| Crystal | Space group | Theory | Result |
|---|---|---|---|
| In3As2Sb | Immm | DFT-PBEsol | unit cell volume (12 atoms) 291.0 Å³ |
| CdCo2GeO5 | P4/nmm | PBE+U | unit-cell volume (18 atoms) 222.1 Å³; volume per atom 12.34 Å³ |
| yttrium gallium aluminum oxide (YGaAl6O12) | P1 | DFT-PBE | conventional cell volume (20 atoms) 213.2 Å³ |
| Ta2W5Ru intermetallic | P4/mmm | DFT-PBE | conventional cell volume (8 atoms) 130.6 Å³ |
| NaCuBr2 | P4/mmm | DFT (LDA) | unit cell volume 81.35 Å³; number of atoms in the cell 4 |
| magnesium zinc oxide (MgZnO2) | P4/mmm | PET-OMat-S (machine-learned potential) | cell volume V 39.77 Å³; number of formula units Z 1 |
| Na3Pd | I4/mmm | MACE-MPA-0 (machine-learned potential) | cell volume (Z = 2) 185.9 Å³; volume per atom 23.24 Å³ |
| cadmium mercury zinc selenide (Cd2HgZn2Se5) | R3m | MACE-MPA-0 (machine-learned potential) | cell volume V (hexagonal axes) 829.5 Å³; number of atoms in the cell 30 |
| InGaO3 | R3c | PET-OMat-S (machine-learned potential) | unit cell volume (hexagonal axes, 30 atoms) 345.6 Å³ |
| LaPdPb intermetallic | P-6m2 | AM05 | conventional cell volume 74.83 Å³; number of atoms in the cell 3 |
| MgAgZn | P-6m2 | PET-MAD-S 1.6 (machine-learned potential) | cell volume 51.86 Å³; number of formula units Z 1 |
| CaPdP | P63/mmc | PET-OMat-S (machine-learned potential) | cell volume (6 atoms) 122.2 Å³ |